{"formula": "C16H12CdN10S2", "sg": "P-1, No. 2", "case": "(0 0 1) surface plane, top layer H, then CH, H, a half layer of C, a half layer of C, N, C and C, from the bulk band edges", "xc": "HSE06", "surface electron affinity [eV]": 1.31}
{"formula": "Cu3 Ga4 Ir1 Y2", "sg": "P-4m2, No. 115", "xc": "r²SCAN", "average net Bader charge per Y atom [e]": 1.75, "average net Bader charge per Ir atom [e]": -1.31, "average net Bader charge per Cu atom [e]": -0.57, "average net Bader charge per Ga atom [e]": -0.12}
{"formula": "Cs4 Ge1 Te6", "sg": "P21/c, No. 14", "xc": "r²SCAN+rVV10", "electron density-of-states effective mass [m_0]": 1.4, "conduction band effective density of states N_c at 300 K [cm⁻³]": 4e+19, "energy separation to the next conduction band [eV]": 0.00, "effective mass of holes [m_0]": 5.3, "valence band DOS mass [m_0]": 5.6, "effective DOS N_v (T = 300 K) [cm⁻³]": 3.3e+20}
{"formula": "Ba2 Mg1 Sb2", "sg": "Cmc21, No. 36", "xc": "r²SCAN+rVV10 shifted to the HSE06 gap", "long-wavelength limit of the optical refractive index n_∞": 2.96, "optical permittivity ε_opt": 8.78, "refractive index at 589 nm": 3.91, "optical anisotropy Δn in the long-wavelength limit": 0.058, "optical birefringence at 589 nm": 0.221, "optical absorption edge at 1 μm⁻¹ (direct transitions only) [eV]": 1.49}
{"formula": "ordered W0.5Mo0.5Ge2", "sg": "P4/mmm, No. 123", "xc": "GGA-PBEsol", "N(E) within ~0.4 eV of E_F [states/eV per atom]": 0.261}
{"formula": "F3 H3 In1 N1", "sg": "Aem2, No. 39", "xc": "r²SCAN+rVV10", "average net Bader charge per In atom [e]": 2.15, "average net Bader charge per N atom [e]": -1.21, "average net Bader charge per H atom [e]": 0.47, "average net Bader charge per F atom [e]": -0.78}
{"formula": "La2 Rh2 Zn1", "sg": "P4/mbm, No. 127", "xc": "r²SCAN", "occupation n_3d per Zn atom": 10, "band center ε_3d − E_F of occupied Zn states [eV]": -7.07}
{"formula": "cubic AlAs (110) with a cubic Fe3Si (110) overlayer", "xc": "r²SCAN+rVV10", "remark": "this method failed a lab check: work of separation", "interfacial work of separation [J m⁻²]": 2.33}
{"formula": "irarsite (IrAsS)", "sg": "P213, No. 198", "xc": "r²SCAN", "wavenumber of the most intense infrared band [1/cm]": 278, "maximum IR mode intensity [km/mol]": 215, "total IR intensity [km/mol]": 565, "maximum polar-mode LO frequency ω_LO [1/cm]": 393}
{"formula": "Eu1 K1 P1 S4", "sg": "P21/m, No. 11", "xc": "HSE06", "computed E_g^dir [eV]": 2.17}
{"formula": "Rh2Cd3AuZn6", "sg": "I4mm", "xc": "PET-OMat-S (machine-learned potential)", "K_0 [GPa]": 83}
{"formula": "PdAu4Ag3", "sg": "I4/mmm", "xc": "PET-OMat-S (machine-learned potential)", "enthalpy of formation [eV atom⁻¹]": -0.10}
{"formula": "B1 Ba1 F3 O1", "sg": "P21/c, No. 14", "xc": "r²SCAN", "electron mass parallel to the b-axis [m_0]": 0.49, "electron eff. mass (19° off the (100) normal) [m_0]": 0.54, "effective mass of electrons at an angle of 19° to the crystallographic c axis [m_0]": 0.65}
{"formula": "Ir1 Nb2 S6", "sg": "C2/m, No. 12", "xc": "r²SCAN+rVV10", "elastic constant C44 [GPa]": 57.6, "elastic constant C55 [GPa]": 11.5, "elastic constant C66 [GPa]": 13.2, "elastic constant C15 [GPa]": -1.9, "elastic constant C25 [GPa]": 3.0, "elastic constant C35 [GPa]": 20.3}
{"formula": "Ba2 Cu1 F2 O2", "sg": "I4/mmm, No. 139", "xc": "r²SCAN+U", "zz component of the F electric-field-gradient tensor in its principal axis system [×10²¹ V/m²]": 1.62, "EFG asymmetry (F)": 0.00}
{"formula": "SrAl2O4", "sg": "C2", "xc": "r²SCAN", "remark": "without LO-TO splitting", "highest optical phonon frequency at Γ [1/cm]": 923}